Computed values

Sr3Ti2O7(001) (I4/mmm)/MoSe2(0001) (P63/mmc) was studied in r²SCAN+rVV10 with HSE06 band edges, where its valence band offset ΔEv (positive if lower in MoSe2) equals 0.0285 eV and its conduction band offset ΔEc (positive if lower in MoSe2) equals 2.08 eV.
Within r²SCAN+rVV10 with HSE06 band edges, P-3m1 MgCl2(0001) on Fm-3m Be2C(111) is found to have a valence band offset ΔEv (positive if lower in Be2C) of -5.34 eV and a conduction band offset ΔEc (positive if lower in Be2C) of -0.247 eV.
SrMg2Sb2(0001) (P-3m1)/BaZrO3(110) (Pm-3m) was studied in r²SCAN+rVV10 with HSE06 band edges, where its valence band offset ΔEv (positive if lower in BaZrO3) equals 3.60 eV and its conduction band offset ΔEc (positive if lower in BaZrO3) equals 0.217 eV.
Within r²SCAN+rVV10 with HSE06 band edges, K2S(111) (Fm-3m)/MoSe2(0001) (P63/mmc) is found to have a valence band offset ΔEv (positive if lower in MoSe2) of 0.611 eV and a conduction band offset ΔEc (positive if lower in MoSe2) of 2.57 eV.
Within r²SCAN+rVV10 with HSE06 band edges, CaMg2N2(0001) (P-3m1)/CaMg2Sb2(0001) (P-3m1) is found to have a valence band offset ΔEv (positive if lower in CaMg2Sb2) of -0.95 eV and a conduction band offset ΔEc (positive if lower in CaMg2Sb2) of 1.18 eV.
WSe2(0001) (P63/mmc)/Bi2Al4O9(100) (Pbam) was studied in r²SCAN+rVV10 with HSE06 band edges, where its valence band offset ΔEv (positive if lower in Bi2Al4O9) equals 0.618 eV and its conduction band offset ΔEc (positive if lower in Bi2Al4O9) equals -1.83 eV.
LaP(100) (Fm-3m)/GeTe(100) (Fm-3m) was studied in r²SCAN+rVV10 with HSE06 band edges, where its valence band offset ΔEv (positive if lower in GeTe) equals -0.702 eV and its conduction band offset ΔEc (positive if lower in GeTe) equals -0.910 eV.
Within r²SCAN+rVV10 with HSE06 band edges, CaS(100) (Fm-3m)/Ca2Si(001) (Pnma) is found to have a valence band offset ΔEv (positive if lower in Ca2Si) of -2.91 eV and a conduction band offset ΔEc (positive if lower in Ca2Si) of -0.189 eV.
Na2Se(111) (Fm-3m)/Ge2As2Te5(0001) (P-3m1) was studied in r²SCAN+rVV10 with HSE06 band edges, where its valence band offset ΔEv (positive if lower in Ge2As2Te5) equals -0.293 eV and its conduction band offset ΔEc (positive if lower in Ge2As2Te5) equals 2.20 eV.
Within r²SCAN+rVV10 with HSE06 band edges, Rb3AuO(110) (Pm-3m)/HfSiO4(101) (I41/amd) is found to have a valence band offset ΔEv (positive if lower in HfSiO4) of 1.39 eV and a conduction band offset ΔEc (positive if lower in HfSiO4) of -4.92 eV.
Within r²SCAN+rVV10 with HSE06 band edges, LiBr(110) (Fm-3m)/SiGe(110) (F-43m), coincidence cell 2 is found to have a valence band offset ΔEv (positive if lower in SiGe) of -3.21 eV and a conduction band offset ΔEc (positive if lower in SiGe) of 1.92 eV.
Within r²SCAN+rVV10 with HSE06 band edges, MoS2(0001) (P63/mmc)/BaF2(111) (Fm-3m) is found to have a valence band offset ΔEv (positive if lower in BaF2) of 3.22 eV and a conduction band offset ΔEc (positive if lower in BaF2) of -4.17 eV.